Computed values

Ba3ScHf2O9 (P-3m1, no. 164); r²SCAN; average net Bader charge per Ba atom: 1.58 e; average net Bader charge per Sc atom: 2.10 e; average net Bader charge per Hf atom: 2.67 e; average net Bader charge per O atom: -1.35 e
ScZn4Al (C2/m, no. 12); r²SCAN; average net Bader charge per Sc atom: 1.45 e; average net Bader charge per Zn atom: -0.49 e; average net Bader charge per Al atom: 0.51 e
Na2TlPuCl8 (P2/m, no. 10); r²SCAN+U; average net Bader charge per Na atom: 0.89 e; average net Bader charge per Tl atom: 1.42 e; average net Bader charge per Pu atom: 2.09 e; average net Bader charge per Cl atom: -0.66 e
Na3CrCl6 (P-31c); r²SCAN+U; average net Bader charge per Na atom: 0.89 e; average net Bader charge per Cr atom: 1.68 e; average net Bader charge per Cl atom: -0.72 e